{"formula": "ScInN2", "sg": "#12", "xc": "DFT (PBEsol)", "unit cell volume [Å³]": 190.0, "number of atoms in the cell": 16}
{"formula": "Cu3InAlBi3", "sg": "#14", "xc": "r2SCAN+rVV10", "volume of the conventional unit cell [Å³]": 1412, "number of formula units Z": 8, "volume per atom [Å³]": 22.06}